Calculated properties

Q: What does r²SCAN give for Zr6Sn2O (zirconium tin oxide) (Fm-3m, cubic)?
A: The conventional cell volume is 723.3 Å³ and the number of atoms in the cell is 36.

Q: What does r2SCAN+rVV10 give for LaPtNiSi (lanthanum platinum nickel silicide) (R3m, rhombohedral)?
A: The conventional cell volume (hexagonal axes) is 225.1 Å³, the number of formula units Z is 3 and the volume per atom is 18.76 Å³.

Task: estimate the GGA-PBE result for InGaSe3 (R3c).
Answer: conventional cell volume (hexagonal axes, 30 atoms) 735.5 Å³

Task: estimate the r2SCAN+U result for Li5Al3Mo2O10 (lithium aluminum molybdenum oxide) (Pc, monoclinic).
Answer: conventional cell volume (80 atoms) 811.2 Å³

Q: What does MS2 give for K4TaNb3S12 (potassium tantalum niobium sulfide) (R3m, rhombohedral)?
A: The conventional cell volume (hexagonal axes) is 1423 Å³ and the number of atoms in the cell is 60.

Q: What does r²SCAN give for KSr3Ta4O12 (potassium strontium tantalum oxide) (P4/mmm, tetragonal)?
A: The conventional cell volume is 260.0 Å³ and the number of atoms in the cell is 20.

Task: estimate the vdW-DF-cx result for zinc blende CdO.
Answer: conventional cell volume (8 atoms) 129.4 Å³ and volume per atom 16.18 Å³

Task: estimate the r²SCAN result for Zr4N5 (zirconium nitride) (I4/m, tetragonal).
Answer: conventional cell volume (Z = 2) 234.9 Å³ and volume per atom 13.05 Å³

Task: estimate the PET-MAD-S 1.6 (machine-learned potential) result for NaSrScF6 (sodium strontium scandium fluoride) (P312, trigonal).
Answer: conventional cell volume 139.0 Å³ and number of formula units Z 1

Q: What does PBE+D3(BJ) give for Zn2SeS (P-4m2, tetragonal)?
A: The conventional cell volume is 83.70 Å³ and the number of atoms in the cell is 4.

Q: What does HSE give for Ti2SeS5 (Pm, monoclinic)?
A: The conventional cell volume (8 atoms) is 165.5 Å³ and the volume per atom is 20.69 Å³.

Q: What does MACE-MPA-0 (machine-learned potential) give for CrPt7 (I4/mmm)?
A: The conventional cell volume is 245.0 Å³ and the number of atoms in the cell is 16.